{"formula": "cubic perovskite strontium metasilicate", "xc": "SevenNet-l3i5 (machine-learned potential)", "unit cell volume [Å³]": 50.42, "number of atoms in the cell": 5}
{"formula": "SrIr4P3", "sg": "P4/mmm, #123", "xc": "r2SCAN", "unit cell volume (8 atoms) [Å³]": 135.4}
{"formula": "MgB2I8", "sg": "P-3m1, #164", "xc": "PBE+D3(BJ)", "unit cell volume (11 atoms) [Å³]": 431.2, "volume per atom [Å³]": 39.20}
{"formula": "CdHgZn3Te5", "sg": "Cm, #8", "xc": "PBEsol", "unit cell volume [Å³]": 605.8, "number of formula units Z": 2}
{"formula": "Zr2GaS4", "sg": "P2/m, #10", "xc": "SG4", "unit cell volume [Å³]": 157.7, "number of atoms in the cell": 7, "volume per atom [Å³]": 22.53}
{"formula": "ScZrSi2As2", "sg": "P4mm, #99", "xc": "HSE06", "unit cell volume (Z = 1) [Å³]": 108.5}
{"formula": "GeP", "sg": "P-3m1", "xc": "r2SCAN+rVV10", "unit cell volume [Å³]": 87.36, "number of formula units Z": 2, "volume per atom [Å³]": 21.84}
{"formula": "rock-salt barium polonide", "xc": "PET-MAD-S 1.6 (machine-learned potential)", "unit cell volume (Z = 4) [Å³]": 365.6}
{"formula": "rhombohedral Sb2Se3", "sg": "R-3m", "xc": "PBE+D3(BJ)", "unit cell volume (hexagonal axes) [Å³]": 393.3, "number of atoms in the cell": 15, "volume per atom [Å³]": 26.22}
{"formula": "Mg2TaN3", "sg": "Cmc21, #36", "xc": "PBEsol", "unit cell volume (24 atoms) [Å³]": 314.9}
{"formula": "V2CO", "sg": "P63/mmc, #194", "xc": "r2SCAN", "unit cell volume (Z = 2) [Å³]": 73.06, "volume per atom [Å³]": 9.133}
{"formula": "cubic perovskite BaMoO3", "xc": "r2SCAN", "unit cell volume (5 atoms) [Å³]": 66.65, "volume per atom [Å³]": 13.33}